Calculated properties

Within vdW-DF-C09, monoclinic Au₂Ag₇Ga₂ (#12) is found to have a density of states within about 0.4 eV of the Fermi level of 0.268 states/eV per atom.
the (010) monoclinic Ba₃Sc₂Bi₄ surface (#12) (9.9 Å film) was studied in PBEsol, where its mean distance to the nearest neighbour equals 3.014 Å, its distance between the film's outermost nuclei equals 7.989 Å and its shortest distance between two atoms equals 2.751 Å.
A lithium substitutional on beryllium (LiBe) in tetragonal Zn₃BeSe₄ (#121) (in the growth that favours it most) was studied in r²SCAN with HSE06 band edges, where its formation energy with Fermi level in mid gap equals -0.13 eV.
Within r²SCAN+U, tetragonal Cs₂NpI₅Br (#107) is found to have an energy above hull of 3 meV/atom and a density of 4.77 g/cm³.
triclinic CaLaFe₂Ge₄ (#1) was studied in r²SCAN, where its largest spin moment within a sphere equals 2.43 μB.
Interstitial Zn in HgZn2Se3 (Cc) (in the growth that favours it most) was studied in r²SCAN+rVV10 with HSE06 band edges (remark: further charges may be stable), where its formation energy with Fermi level at valence band top (charge +2) equals 0.08 eV, its formation energy with Fermi level at valence band top (charge +1) equals 1.49 eV and its formation energy with Fermi level at valence band top (charge 0) equals 2.92 eV.
A sodium substitutional on calcium (NaCa) in tetragonal Li₂CaGeO₄ (#121) (in the growth that favours it most) was studied in r²SCAN with HSE06 band edges (remark: further charges may be stable), where its formation energy with Fermi level at valence band top (charge +1) equals 1.94 eV, its formation energy with Fermi level at valence band top (charge 0) equals 1.54 eV and its formation energy with Fermi level at valence band top (charge -1) equals 2.76 eV.
monoclinic Mg₃PdO₂(BO₃)₂ (#12) was studied in r²SCAN, where its energy above hull equals 0.0 meV/atom, its cohesive energy equals 5.58 eV/atom and its density equals 4.04 g/cm³.
Within r²SCAN-L, Zr2NbAg (P4/mmm) is found to have a computed band gap of 0.00 eV.
orthorhombic Ba₂ZnP₂ (#72) was studied in r²SCAN and r²SCAN+rVV10, where its static dielectric constant equals 20.2.
Within r²SCAN, NaGeNbO5 (P21/c) is found to have a highest polar longitudinal frequency of 939 cm-1.
ReGaSi (P4/nmm) was studied in r²SCAN shifted to the HSE06 gap + spin-orbit coupling, where its refractive index at long wavelengths equals 4.30, its electronic permittivity equals 18.5, its refractive index at 589 nm equals 4.91, its birefringence at long wavelengths equals 0.288, its birefringence at 589 nm equals 1.091 and its onset of direct absorption at 1 per μm equals 1.09 eV.
monoclinic KHf₂Te₄ (#12) was studied in r²SCAN+rVV10, where its volume equals 34.2 Å³ per atom.
tetragonal TiPt₁₂Ga₃ (#123) was studied in r²SCAN, where its absorption of a small sphere in water (400 to 700 nm) equals 8.5 μm²/μm³ and its absorption of a small sphere in water (700 to 1350 nm) equals 2.8 μm²/μm³.
Within r²SCAN+DMFT at 600 K with U = 6.8 eV and a fixed double counting, Fe4Al2GeSi (P1) (u: 6.8, double counting: fixed, bands: r2scan, kelvin: 600) is found to have a magnetic ions' share of the states at the poorer edge of the gap by DMFT, taken as 0 if there is no gap or a wide band sets it of 0.00 %.
Within r²SCAN+rVV10, monoclinic C₁₀H₁₄O₂ (#14) is found to have a hole mass (at 13° from the normal to the ab plane) of 2.7 m_e and a hole mass (along b) of 44 m_e.
hexagonal Hf₃IrCu₂Al₃ (#189) was studied in r²SCAN, where its wavelength (dip in reflectance) equals 470 nm and its reflectance (dip in reflectance) equals 42 %.
Within r²SCAN + spin-orbit coupling, CaPdP2O7 (Imma) (remark: The undoped crystal's own electrons and holes change the coefficient by 10 μV/K or more up to 10¹⁸ per cm³ at 600 K and up to 10¹⁹ at 900 K, and the second set's often at heavier doping and lower temperature too. Those values hang on the gap, and on giving electrons and holes the same relaxation time. r2SCAN usually makes a gap too narrow. HSE06 gives these bands a gap of 2.38 eV) is found to have a undoped Seebeck coefficient with scattering by density of states (600 K) of 730 μV/K and a undoped Seebeck coefficient with scattering by density of states (900 K) of 539 μV/K.
Within r²SCAN+rVV10, P42/nmc ZrO2(100) on Pm-3m LaAlO3(110) is found to have a work of separation of 2.27 J/m², a shortest distance across of 2.07 Å and an interface dipole of -0.16 eV.
Within r²SCAN, CaLa2Co2 (Cmmm) is found to have a log moment slope with log volume of -0.11 and a hydrostatic bulk modulus of 22.6 GPa.
orthorhombic Cu₂Sc₂O₅ (#33) was studied in r²SCAN, where its formation energy equals -2.44 eV per atom.
tetragonal Y₂VIr₄Si₃ (#115) was studied in r²SCAN, where its bulk modulus equals 189 GPa.
trirutile-type NiTa₂O₆ was studied in PBEsol+U, where its electronic permittivity equals 5.66, its ionic permittivity equals 25.0, its refractive index equals 2.38, its birefringence equals 0.113, its reflectance below the gap equals 0.166 and its electronic polarisability equals 14.8 Å³ per formula unit.
cubic LiVOsGe (#216) was studied in r²SCAN shifted to the HSE06 gap, where its direct absorption at 589 nm equals 87 per μm and its efficiency of an ideal solar cell 0.5 μm thick by direct absorption equals 14.3 %.
Within r²SCAN+U, Cu2CoCl4 (I-42m) is found to have a quadrupole coupling size (Co) of 1.83 MHz, a highest NQR line (Co) of 0.391 MHz, a field gradient Vzz (Cl) of -8.42 ×10²¹ V/m², a field gradient's asymmetry (Cl) of 0.34, a quadrupole coupling size (Cl) of 16.6 MHz and a highest NQR line (Cl) of 8.48 MHz.
Within WC, Mg2CdZnTe4 (P-4m2) (remark: without LO-TO splitting) is found to have a highest zone-center phonon of 294 cm⁻¹.
Within r²SCAN+rVV10, amorphous Zn₃₃.₃Hf₁₁.₁O₅₅.₆ (remark: a learned potential made the glass) is found to have a harmonic heat capacity (500 K) of 0.451 J/(g K) and a harmonic heat capacity (600 K) of 0.463 J/(g K).
Within HSE06, a zinc vacancy (VZn) in tetragonal Ba₃ZnON₂ (#123) is found to have a transition level above valence band (+3/+2) of 0.57 eV and a transition level below conduction band (+3/+2) of 0.72 eV.
InGa2BSb4 (R3m) was studied in MGGAC, where its density of states within about 0.2 eV of the Fermi level equals 0.036 states/eV per atom.
monoclinic C₅H₃CdN₅O₂ (#14) was studied in r²SCAN+rVV10, where its exfoliation energy equals 16.4 meV/Å², its exfoliation energy equals 17 meV/atom, its layer ionisation energy equals 5.96 eV, its layer electron affinity equals 3.46 eV and its layer thickness between outermost nuclei equals 12.49 Å.
Within r²SCAN, monoclinic RhTi₄S₈ (#12) is found to have a site moments (Rh) of 0.21 μB.
Within PET-OMAD-S (machine-learned potential), monoclinic In₃GaTe₃Se (#8) is found to have a bulk modulus of 46 GPa.